Simulation summary

Task: estimate the HISS result for Rb2HgSiSe4 (I-42m).
Answer: lowest zone-centre optic mode frequency (negative when imaginary) 37.92 cm⁻¹

Q: What does MACE-MPA-0 (machine-learned potential) give for ZnSiO3 (Pm-3m)?
A: The Voigt–Reuss–Hill shear modulus is 116.5 GPa, the Young's modulus (Voigt–Reuss–Hill average) is 296.6 GPa, the second-order elastic constant C11 is 301.1 GPa, the second-order elastic constant C12 is 176.7 GPa, the second-order elastic constant C44 is 177.1 GPa and the polycrystalline Poisson's ratio ν (Hill average) is 0.273.

Q: What does r2SCAN+DMFT at 600 K with J = 0.6 eV and a fixed double counting, paramagnetic, with an assumed rate for phonons give for Mn₂As (P4/nmm, #129) (j: 0.6, double counting: fixed, bands: r2scan, kelvin: 600)?
A: The electrical resistivity ρ of the paramagnetic phase at 600 K from DMFT is 219 uOhm cm and the Seebeck coefficient S of the paramagnetic phase at T = 600 K from DMFT is -4 μV/K.

Task: estimate the HSE06 + spin-orbit coupling result for electron carriers in NaZnSO₄F (C2/c, #15).
Answer: Seebeck coefficient S at T = 900 K and doping concentration 1e+18 cm⁻³ -548 μV/K, Seebeck coefficient S at T = 900 K and doping concentration 1e+19 cm⁻³ -352 μV/K and Seebeck coefficient S at T = 900 K and doping concentration 1e+20 cm⁻³ -167 μV/K

Task: estimate the HISS result for the (11-20) surface of SrCaZn2Si2 (P-3m1) (4.2 Å film).
Answer: computed smallest valence-to-conduction band gap at the same k-point 0.387 eV

Q: What does r2SCAN give for the (100) surface of KTa2Te4 (C2/m)?
A: The r²SCAN adsorption energy of O is 1.331 eV.

Q: What does r2SCAN give for Ni₄BaSb₁₂ (Im-3, #204)?
A: The EFG asymmetry parameter η at the Sb site is 0.48, the absolute value of eQV_zz/h at the antimony nucleus is 116 MHz and the maximum antimony nuclear quadrupole resonance (NQR) frequency is 33.3 MHz.

Q: What does r2SCAN give for γ-Y₂Si₂O₇ (P2₁/c, #14)?
A: The a-axis CTE at room temperature is -1.2 ppm/K, the linear thermal expansion coefficient αb at room temperature is 3.6 ppm/K and the c-axis CTE at room temperature is 2.5 ppm/K.
When Y2Si2O7 (P21/c) is measured, the linear thermal expansion coefficient is 4 10⁻⁶/K (γ, approximate).

Task: estimate the PET-MAD-S 1.6 (machine-learned potential) result for Ca2GaGe (Amm2) (remark: without LO-TO splitting).
Answer: highest Γ-point phonon frequency 210 cm⁻¹

Q: What does PBEsol give for ordered Sn₀.₇₅Ge₀.₂₅O₂ (Immm, #71) (remark: doubtful)?
A: The static dielectric constant ε0 is 13.9.

Q: What does r2SCAN give for In₅NiV₂ (P4/mbm, #127)?
A: The bulk modulus K is 88 GPa.

Q: What does r2SCAN give for amorphous Co₆₆Si₂₀B₁₄ alloy (remark: a learned potential made the glass)?
A: The mass density is 7.54 g/cc.

Q: What does r2SCAN give for Cs₂LiLaB₂O₆ (Pbcm, #57) (calculated at 300 K)?
A: The cubic anharmonic force as a percentage of the harmonic force at classical thermal displacements is 16.

Task: estimate the r2SCAN+rVV10 result for the Nb (110) [Im-3m]/Tb (10-11) [P6₃/mmc] interface.
Answer: interface separation energy 2.86 J/m2, shortest interatomic distance across the interface 2.97 Å and ΔΦ (Nb relative to Tb) 1.40 eV

Task: estimate the r2SCAN result for PdNiLaSbAs (P4/nmm, #129).
Answer: absorptive part ε2 of the interband dielectric function averaged from 800 to 2500 nm 29

Task: estimate the r2SCAN result for AlZnGe₅P₃ (Imm2, #44).
Answer: formation energy from the elements -0.21 eV per atom